crystal & space group & system & functional & work of adhesion to Cu(001) (r2SCAN+rVV10) [J m-2] & adhesion-to-cohesion ratio for contact with copper (001) at the r²SCAN-rVV10 level & r2SCAN+rVV10 interfacial energy with Cu(001) [J m-2] \\
\hline
B$_3$TaTi & Cmcm, no. 63 & partner: Cu(001) & r2SCAN+rVV10 & 4.04 & 0.99 & 2.34 \\